First-principles data

formula & space group & case & theory & result \\
\hline
CaEuAu2Sb2 & P3m1 & - & r²SCAN+rVV10 & V/N 25.4 Å3/atom \\
C15H13FN2O3 & P-1 & - & r²SCAN+rVV10 & mean Bader charge on carbon atoms 0.26 e; mean Bader charge on hydrogen atoms 0.18 e; mean Bader charge on oxygen atoms -1.25 e; mean Bader charge on nitrogen atoms -0.90 e; mean Bader charge on fluorine atoms -0.70 e \\
PbCdSiS4 & P212121 & - & HSE06 hybrid DFT & theoretical minimum direct band gap 3.12 eV \\
K2PbSnS4 & Pmn2_1 & Mössbauer hyperfine parameters of 119Sn & r²SCAN+rVV10 & δ_IS (Sn, rel. to CaSnO3 or SnO2) 1.30 mm/s; Mössbauer quadrupole splitting of tin -0.54 mm/s; EFG V_zz (Sn) 6.18 ×10²¹ V/m²; quadrupole asymmetry parameter for tin 0.55 \\